With r²SCAN+rVV10, we obtain for a vertical W₀.₇₅Mo₀.₂₅S₂/HfSe₂ heterostructure of monolayers a binding energy of 15.6 meV/Å², a spacing of 3.44 Å and an interface dipole of -0.0243 eV.